Simulation summary

BaZnSi in P63/mmc | a learned potential, harmonic, at constant volume, on a structure that the potential relaxed and DFT didn't | harmonic phonon heat capacity at 298 K calculated with a machine-learned potential 71.1 J/(mol K)
intermetallic Nb6PtAu in Pm-3, no. 200 | r2SCAN meta-GGA | distance to the convex hull 12 meV per atom | cohesive energy E_c 6.26 eV atom⁻¹ | density of states at the Fermi level 1.25 per eV per atom | unrenormalised electronic heat capacity coefficient 23.52 mJ/(mol K²) | crystallographic density D_x 11.25 g/cm3 | E_form (SOC) -0.316 eV atom⁻¹
intermetallic V5Mn in C2/m, no. 12 | r2SCAN meta-GGA | distance to the convex hull 15 meV per atom | cohesive energy E_c 4.49 eV atom⁻¹ | density of states at the Fermi level 1.02 per eV per atom | unrenormalised electronic heat capacity coefficient 14.46 mJ/(mol K²) | crystallographic density D_x 6.71 g/cm3
intermetallic Au10Zn6Ga in P-31m, no. 162 | r2SCAN meta-GGA | distance to the convex hull 44 meV per atom | cohesive energy E_c 2.86 eV atom⁻¹ | density of states at the Fermi level 0.27 per eV per atom | unrenormalised electronic heat capacity coefficient 10.7 mJ/(mol K²) | crystallographic density D_x 14.43 g/cm3 | E_form (SOC) -0.161 eV atom⁻¹
thorium ruthenium silicide ThRu2Si2 in I4/mmm, no. 139 | r2SCAN meta-GGA | distance to the convex hull 0.0 meV per atom | cohesive energy E_c 6.57 eV atom⁻¹ | density of states at the Fermi level 0.45 per eV per atom | unrenormalised electronic heat capacity coefficient 5.30 mJ/(mol K²) | crystallographic density D_x 9.44 g/cm3 | E_form (SOC) -0.997 eV atom⁻¹
SrCa2P2 in P-3m1 | r2SCAN+rVV10 | phonon contribution to the entropy (T = 50 K) 14.5 J/(mol K) | phonon contribution to the entropy (T = 100 K) 51.0 J/(mol K) | phonon contribution to the entropy (T = 200 K) 115.0 J/(mol K) | phonon contribution to the entropy (T = 298 K) 160.0 J/(mol K) | phonon contribution to the entropy (T = 600 K) 244.0 J/(mol K) | phonon contribution to the entropy (T = 1000 K) 307.0 J/(mol K)
intermetallic Co2Pd2Ni in I4mm, no. 107 | PBEsol+DMFT | linear specific heat coefficient γ 137.50 mJ/(mol K²)
titanium ruthenium silicide TiRuSi in Pnma, no. 62 | r2SCAN meta-GGA | distance to the convex hull 55 meV per atom | cohesive energy E_c 6.09 eV atom⁻¹ | density of states at the Fermi level 0.22 per eV per atom | unrenormalised electronic heat capacity coefficient 1.59 mJ/(mol K²) | crystallographic density D_x 6.79 g/cm3
intermetallic BaNiPdGa in R3m, no. 160 | r2SCAN meta-GGA | distance to the convex hull 53 meV per atom | cohesive energy E_c 3.90 eV atom⁻¹ | density of states at the Fermi level 0.53 per eV per atom | unrenormalised electronic heat capacity coefficient 5.00 mJ/(mol K²) | crystallographic density D_x 6.91 g/cm3
Rb2GaTe3O12 in R-3m | r2SCAN meta-GGA | distance to the convex hull 11 meV per atom | cohesive energy E_c 3.86 eV atom⁻¹ | density of states at the Fermi level 0.33 per eV per atom | unrenormalised electronic heat capacity coefficient 13.9 mJ/(mol K²) | crystallographic density D_x 5.25 g/cm3 | E_form (SOC) -1.333 eV atom⁻¹
copper indium zirconium sulfide CuInZrS3 in P21/m, no. 11 | r2SCAN meta-GGA | C_V at 50 K 49.8 J/(mol K) | C_V at 100 K 91.8 J/(mol K) | C_V at 200 K 128.4 J/(mol K) | C_V at 298 K 139.2 J/(mol K) | C_V at 600 K 147.0 J/(mol K) | C_V at 1000 K 148.8 J/(mol K)
non-crystalline (Nb2O5)0.5(Ta2O5)0.5 | r2SCAN+rVV10 (remark: a learned potential made the glass) | lattice vibrational entropy at 300 K 2.39 k_B per atom | phonon zero-point energy 71.8 meV per atom
zirconium niobium aluminum carbide Zr2Nb4Al3C3 in C2/c, no. 15 | r2SCAN meta-GGA | distance to the convex hull 0.0 meV per atom | cohesive energy E_c 6.58 eV atom⁻¹ | density of states at the Fermi level 0.37 per eV per atom | unrenormalised electronic heat capacity coefficient 10.3 mJ/(mol K²) | crystallographic density D_x 6.07 g/cm3
non-crystalline (SiO2)0.467(Bi2O3)0.198(PbO)0.335 | r2SCAN+rVV10 (remark: a learned potential made the glass) | lattice vibrational entropy at 300 K 2.92 k_B per atom | phonon zero-point energy 70.8 meV per atom
molybdenum germanide MoGe2 in P6222, no. 180 | PBEsol+DMFT | linear specific heat coefficient γ 0.885 mJ/(mol K²)
cobalt silicide Co3Si in Cmcm, no. 63 | r2SCAN meta-GGA | distance to the convex hull 11 meV per atom | cohesive energy E_c 4.94 eV atom⁻¹ | density of states at the Fermi level 0.47 per eV per atom | unrenormalised electronic heat capacity coefficient 4.44 mJ/(mol K²) | crystallographic density D_x 8.11 g/cm3
SrYMgFeO6 in Pc | harmonic phonons (r2SCAN, with PBEsol+U's Born charges) | upper bound over lower bound of the lowest forbidden phonon frequency range (DFT-r2SCAN, 1 if there is none) 1.04 | ZPVE (r²SCAN) 65.6 meV per atom | harmonic vibrational entropy at 298 K from r2SCAN 185 J/(mol K) | r²SCAN-calculated harmonic lattice heat capacity C_v at 298 K 193 J/(mol K) | volumetric lattice heat capacity C_V/V at 298 K from r2SCAN harmonic phonons 2.88 MJ/(m³·K)
La5S4Br in R-3m, no. 166 | r2SCAN+rVV10 | distance to the convex hull 15 meV per atom | cohesive energy E_c 5.77 eV atom⁻¹ | density of states at the Fermi level 0.54 per eV per atom | unrenormalised electronic heat capacity coefficient 12.8 mJ/(mol K²) | crystallographic density D_x 5.80 g/cm3
intermetallic Ca2Ir2Sn in Immm, no. 71 | r2SCAN meta-GGA | distance to the convex hull 51 meV per atom | cohesive energy E_c 4.94 eV atom⁻¹ | density of states at the Fermi level 0.43 per eV per atom | unrenormalised electronic heat capacity coefficient 5.05 mJ/(mol K²) | crystallographic density D_x 8.74 g/cm3 | E_form (SOC) -0.589 eV atom⁻¹
PtAl2 with Fe substituted for 2 of the 7 Pt atoms | r2SCAN meta-GGA (remark: it fails the test of stability) | relative volume of formation 9.71 % | formation energy relative to the pure elements -0.666 eV/atom | energy with respect to the most stable combination of other phases 0.076 eV/atom
intermetallic Mn3RhAl4 in P2/m, no. 10 | r2SCAN meta-GGA | distance to the convex hull 44 meV per atom | cohesive energy E_c 4.18 eV atom⁻¹ | density of states at the Fermi level 0.49 per eV per atom | unrenormalised electronic heat capacity coefficient 9.28 mJ/(mol K²) | crystallographic density D_x 5.71 g/cm3
intermetallic Sr3CaAl8 in R3m, no. 160 | r2SCAN meta-GGA | distance to the convex hull 19 meV per atom | cohesive energy E_c 3.31 eV atom⁻¹ | density of states at the Fermi level 0.45 per eV per atom | unrenormalised electronic heat capacity coefficient 12.8 mJ/(mol K²) | crystallographic density D_x 3.13 g/cm3
intermetallic YCu2Zn4 in I4/mmm, no. 139 | r2SCAN meta-GGA | distance to the convex hull 65 meV per atom | cohesive energy E_c 2.80 eV atom⁻¹ | density of states at the Fermi level 0.29 per eV per atom | unrenormalised electronic heat capacity coefficient 4.83 mJ/(mol K²) | crystallographic density D_x 7.51 g/cm3
Fe3SrNa2K2P4O16 in P21/c, no. 14 | a learned potential, harmonic, on a structure that the potential relaxed and DFT didn't | MLIP ratio of the top to the bottom of the first phonon gap (1 if gapless) 1.18 | ZPE (MLIP) 79.4 meV per atom | vibrational entropy at 298 K from a machine-learning potential 557 J/(mol K)
calcium magnesium palladium arsenide Ca2MgPd3As4 in P-4m2, no. 115 | r2SCAN meta-GGA | distance to the convex hull 75 meV per atom | cohesive energy E_c 3.79 eV atom⁻¹ | density of states at the Fermi level 0.41 per eV per atom | unrenormalised electronic heat capacity coefficient 9.7 mJ/(mol K²) | crystallographic density D_x 6.13 g/cm3
intermetallic CsRb2Bi in Fm-3m, no. 225 | r2SCAN+rVV10 | C_V at 50 K 80.0 J/(mol K) | C_V at 100 K 94.0 J/(mol K) | C_V at 200 K 98.4 J/(mol K) | C_V at 298 K 99.2 J/(mol K) | C_V at 600 K 99.6 J/(mol K) | C_V at 1000 K 99.6 J/(mol K)
intermetallic WIr2Co in Cmcm, no. 63 | PBEsol+DMFT | linear specific heat coefficient γ 11.104 mJ/(mol K²)
intermetallic MoZn4Cd2 in I4/mmm, no. 139 | PBEsol+DMFT | linear specific heat coefficient γ 13.090 mJ/(mol K²)
intermetallic Cs4Au3 in I-43d, no. 220 | r2SCAN meta-GGA | distance to the convex hull 14 meV per atom | cohesive energy E_c 2.17 eV atom⁻¹ | density of states at the Fermi level 1.10 per eV per atom | unrenormalised electronic heat capacity coefficient 18.13 mJ/(mol K²) | crystallographic density D_x 5.91 g/cm3 | E_form (SOC) -0.265 eV atom⁻¹
AgNi2Co3 in P4/mmm | PBEsol+DMFT | linear specific heat coefficient γ 174.96 mJ/(mol K²)
Sr4PdPt3 in Pmm2 | r2SCAN meta-GGA | distance to the convex hull 21 meV per atom | cohesive energy E_c 4.35 eV atom⁻¹ | density of states at the Fermi level 0.15 per eV per atom | unrenormalised electronic heat capacity coefficient 2.80 mJ/(mol K²) | crystallographic density D_x 8.15 g/cm3 | E_form (SOC) -0.761 eV atom⁻¹
titanium iron germanide TiFeGe in Pnma, no. 62 | r2SCAN meta-GGA | distance to the convex hull 0.0 meV per atom | cohesive energy E_c 4.92 eV atom⁻¹ | density of states at the Fermi level 0.25 per eV per atom | unrenormalised electronic heat capacity coefficient 1.77 mJ/(mol K²) | crystallographic density D_x 6.83 g/cm3